Crystal	Space group	Functional	Result
AgCuPS4	I-4	DFT (r2SCAN)	conventional cell volume (Z = 2) 302.7 Å³
CrIr	P4/mmm	MS2	cell volume V (Z = 1) 25.47 Å³
Rb2SnSb2Se6	P-3	DFT (r2SCAN)	unit cell volume 362.1 Å³; number of atoms in the cell 11
V₂O₅	Pnma	hybrid DFT (HSE06)	unit cell volume 427.6 Å³; number of atoms in the cell 28
perovskite-type YRh3B	Pm-3m	PET-OMat-S (machine-learned potential)	unit cell volume 73.95 Å³; number of formula units Z 1
Si₂CGe	Cm	PET-MAD-S 1.6 (machine-learned potential)	conventional cell volume 361.8 Å³; number of atoms in the cell 24; volume per atom 15.07 Å³
K₂BiPb₃	R-3m	vdW-DF-cx	unit cell volume (hexagonal axes, Z = 3) 635.5 Å³
CrRu₂	Pnma	PET-OMat-S (machine-learned potential)	cell volume V (12 atoms) 159.0 Å³; volume per atom 13.25 Å³
Ti₃Ag₃Au	Cmmm	MACE-MPA-0 (machine-learned potential)	unit-cell volume 479.8 Å³; number of atoms in the cell 28
Bi2Mo2O7	Fd-3m	r²SCAN+rVV10	volume of the conventional unit cell (88 atoms) 1143 Å³
RbLaSnSe₃	P2₁/m	r²SCAN+rVV10	conventional cell volume (Z = 2) 419.6 Å³
Cu2MgO4	I41/amd	DFT (r2SCAN)	volume of the unit cell 314.7 Å³; number of atoms in the cell 28
Zn₂SSe	P3m1	DFT (PBEsol)	unit cell volume 83.21 Å³; number of formula units Z 1
Co₆Pd₁₄Bi₇	R-3	DFT (PBE)	volume of the conventional unit cell (hexagonal axes) 1430 Å³; number of formula units Z 3
Cu₂ZrP₂	P-3m1	r²SCAN+SOC	unit cell volume 77.02 Å³; number of formula units Z 1
Mg₂LaTaO₆	R-3	hybrid DFT (HSE06)	cell volume V (hexagonal axes) 384.3 Å³; number of atoms in the cell 30
Ca₂Pd₃Ga₉	C2/c	DFT (r2SCAN)	volume of the conventional unit cell 960.4 Å³; number of atoms in the cell 56
Na₂SrGeS₄	R3c	hybrid DFT (HSE06)	unit cell volume (hexagonal axes) 3407 Å³; number of atoms in the cell 144; volume per atom 23.66 Å³
BaAgAuSe₂	Cmme	PET-OMAD-S (machine-learned potential)	unit cell volume (Z = 4) 488.8 Å³
NaRhGe	I4/mmm	DFT (r2SCAN)	unit cell volume (12 atoms) 233.5 Å³
CaPtGa₆	P4/mmm	DFT (r2SCAN)	cell volume V 150.5 Å³; number of formula units Z 1
Hf₃ZnO	Cmcm	MACE-MPA-0 (machine-learned potential)	volume of the conventional unit cell (Z = 4) 325.9 Å³
Sn₂Ge₂Sb₅	P3m1	r²SCAN+rVV10	volume of the conventional unit cell 2141 Å³; number of atoms in the cell 72
YMn₂SnSi	Cmcm	SevenNet-l3i5 (machine-learned potential)	cell volume V 357.9 Å³; number of atoms in the cell 20; volume per atom 17.90 Å³